DFT results

[DFT-r2SCAN] LiYCu2P2 in P-3m1: unscreened plasma energy of free electrons = 1.83 eV, least unscreened plasma energy over polarisations = 1.78 eV, lowest plasmon = 16.88 eV, sunlight absorbed by an opaque piece = 56 %, daylight through a 10 nm film = 31 %, width of hyperbolic range = 0.00 eV
[DFT-HSE06] Ca5(BO3)3F in Cm, substitutional lithium impurity at the calcium site, Wyck. 4b, frac. coords. 0.23 0.18 0.64 (remark: further charges may be stable): transition level above valence band (0/-1) = 0.80 eV, transition level below conduction band (0/-1) = 5.24 eV
[r2SCAN+D3(BJ)] Mg2SbAsSe6 in R3: onset of strong absorption (10 per μm) = 1.878 eV, reflectance at 589 nm = 34.45 %, refractive index at 589 nm = 3.639, extinction coefficient at 589 nm = 0.828, refractive index at 193 nm = 2.242, extinction coefficient at 193 nm = 1.893
[r2SCAN+rVV10] Cu2MoO4(SeO3) in P21/c: electron mass (at 2° from c) = 3.6 m_e
[r2SCAN+rVV10] cubic scandium monoselenide (100)/orthorhombic Rb2P3(011) interface: shortest distance across = 2.61 Å, interface dipole = 1.52 eV
[DFT-PBEsol] TiVNi2Si4 in I4/mmm: volume = 12.0 Å³/atom
[DFT-PBEsol] hexagonal diamond Si in P63/mmc, +1.5% biaxial strain in the (0001) plane: lowest optical phonon at the zone centre (negative if imaginary) = 94.52 cm⁻¹, mean lattice thermal conductivity at 300 K = 96.85 W/(m K), lattice thermal conductivity across the c axis at 300 K = 100.5 W/(m K), lattice thermal conductivity along the c axis at 300 K = 89.62 W/(m K), mean lattice thermal conductivity at 300 K with a single isotope of each element = 101.4 W/(m K); vs lab value: unstrained Si (Fd-3m): thermal conductivity = 150 W/(m K) (bulk); unstrained Si (diamond cubic, Fd-3m): thermal conductivity = 150 W/(m K) (300 K); unstrained Si (diamond, Fd-3m): thermal conductivity = 1.5 W/(cm K), or 150 W/(m K)
[DFT-r2SCAN] gallium antimonide/a-SiO1.71N0.19 interface (remark: a learned potential made the glass; this method failed its lab check): insulator density = 2.292 g/cm³, insulator's optical permittivity = 2.270
[DFT-r2SCAN] ordered Cd0.5Zn0.5Te in Cm: powder d = 51.7 pm/V, largest d with pump and harmonic polarised alike = 74.3 pm/V, Miller ratio = 0.171 pm/V
[r2SCAN+rVV10] C12H2AgCl2N4 in P2/c: plasma frequency = 0.83 eV, rms Fermi velocity = 1.91 ×10⁵ m/s, resistivity times mean free path = 138 ×10⁻¹⁶ Ω m², lowest plasma frequency = 0.29 eV, highest plasma frequency = 1.35 eV, resistivity times mean free path along best axis = 51.7 ×10⁻¹⁶ Ω m²
[r2SCAN+rVV10 with HSE06 band edges] Im-3m Cr(111) on P-3m1 La2O2S(0001) (remark: this method failed a lab check: a barrier's change between two metals on one substrate): electron barrier = 1.29 eV, hole barrier = 2.80 eV
[r2SCAN+SOC] CdSe2O5 in C2/c, hole carriers: Seebeck coefficient at 900 K (doping 1e+18 per cm³) = 813 μV/K, Seebeck coefficient at 900 K (doping 1e+19 per cm³) = 614 μV/K, Seebeck coefficient at 900 K (doping 1e+20 per cm³) = 416 μV/K, Seebeck coefficient at 900 K (doping 1e+21 per cm³) = 219 μV/K